First-principles data

C$_{12}$H$_{16}$N$_{6}$NiO$_{2}$S$_{2}$ [P$\bar{1}$, no. 2] / HSE06 / calculated E$_{g}$^dir 3.29 eV
GaSe [P-6m2] / optB86b-vdW / density ρ 4.96 g/cm³ / energy above the lowest-energy combination of other phases -69 meV per atom [experimental value: GaSe (hexagonal, layered): density 5.03 g/cm³]
CoMo$_{2}$RuW [Fmm2, no. 42] / AM05 (remark: doubtful: it includes the strain energy of another functional's geometry) / energy relative to the composition-weighted average of WMo$_{2}$Co$_{2}$ and WMo$_{2}$Ru$_{2}$ in their I4mm forms -32.09 meV per atom
Sn$_{2}$Sr$_{3}$Zn$_{2}$ [Immm, no. 71], +3% biaxial strain in the (001) plane, other dimensions held / r2SCAN / average nearest-neighbor distance 2.977 Å / minimum distance from Zn to its nearest neighbors 2.495 Å / longest Zn–neighbour distance in the first coordination sphere 2.740 Å
GaIn$_{8}$Mg$_{6}$ [R$\bar{3}$, no. 148] / r2SCAN / E$_{form}$ -0.06 eV atom⁻¹
Cu12GeSi3 [P4/mmm] / r2SCAN / unscreened free-carrier plasma energy ħω_p 7.85 eV / lowest of the three principal unscreened plasma energies 7.75 eV / lowest volume plasmon energy E$_{p}$ 17.96 eV / Q$_{LSP}$ (−ε′/ε″) at 633 nm 2.2 / percentage of solar radiation absorbed by an opaque slab 24 % / daylight transmittance of a 10 nm film 42 %
AlBaMgSn$_{2}$ [I$\bar{4}$m2, no. 119] / PBEsol / lowest zone-centre optic mode frequency (negative when imaginary) 47.06 cm^-1
ScTiSnN [P63mc] / MACE-MPA-0 (machine-learned potential) / E$_{form}$ -1.22 eV atom⁻¹
aramayoite (Ag$_{3}$BiS$_{6}$Sb$_{2}$) / r2SCAN / rigidity modulus 15.0 GPa / Young's modulus 39.8 GPa / Poisson's coefficient ν 0.33 / density ρ 5.75 g/cm³ / modulus of hydrostatic compression 38.6 GPa / elastic anisotropy index Aᵁ 1.1
Ag$_{5}$Ca$_{2}$Mg [I4/mmm, no. 139] / r2SCAN / ε″ (interband, 3 eV) 4.6 / ε″ (interband, 5 eV) 3.1
HfPt$_{7}$ [I4/mmm, no. 139] / r2SCAN / L* 85 / CIE 1976 a* coordinate -3 / CIELAB b* 10 / chroma (C*$_{ab}$) 11
F$_{6}$MnZn [R$\bar{3}$, no. 148] / r2SCAN+U / mean Bader effective charge Q$_{B}$ of Zn 1.59 e / mean Bader effective charge Q$_{B}$ of Mn 2.30 e / mean Bader effective charge Q$_{B}$ of F -0.65 e
Pt2AgB [P21/m], (100) surface, 11.2 Å film / r2SCAN+SOC / calculated band gap 0.00 eV
AsKO$_{7}$P$_{2}$ [C2/c, no. 15] / HSE06 / calculated E$_{g}$^dir 6.30 eV / bandgap calculated with spin–orbit coupling (SOC) 6.23 eV
CoPd$_{4}$Zn$_{5}$ [P4/mmm, no. 123] / r2SCAN / ρλ along the worst axis 21.4 ×10⁻¹⁶ Ω m²
CuMgVO4 [Cmcm], negative charge carriers (e⁻) / HSE06 with spin–orbit coupling (remark: The electrons are so heavy that they may hop rather than move in bands, which the calculation assumes) / maximum PF/τ at 300 K 12 ×10¹⁰ W/(m K² s) / maximum PF/τ at 600 K 21 ×10¹⁰ W/(m K² s) / maximum PF/τ at 900 K 24 ×10¹⁰ W/(m K² s)